Computed values

monoclinic Cu₂ZrSTe₂ (space group C2/m, monoclinic) | DFT-r2SCAN | calculated bandgap 0.38 eV
monoclinic Al(HPO₄)(H₂PO₄)·H₂O (space group P2₁/c, monoclinic) | r2SCAN+rVV10 | average electron effective mass 0.51 m_e
tetragonal SrPd₂GaAs (space group P4/nmm, tetragonal) | DFT-r2SCAN | number of 4s electrons per arsenic atom in filled states 1.7 | arsenic 4s band centre (filled states only, Fermi level at zero) -11.44 eV | number of 4p electrons per arsenic atom in filled states 3.9 | arsenic 4p band centre (filled states only, Fermi level at zero) -3.51 eV
hexagonal Hf₂SnP (space group P6₃/mmc, hexagonal) | DFT-r2SCAN | unscreened free-carrier plasma energy ħω_p 4.26 eV | lowest principal unscreened plasma frequency 4.08 eV | lowest bulk plasmon energy 17.86 eV | solar absorptance α_s (opaque) 46 % | luminous transmittance T_lum for a 10 nm thin film 25 % | spectral extent of optical hyperbolicity 0.00 eV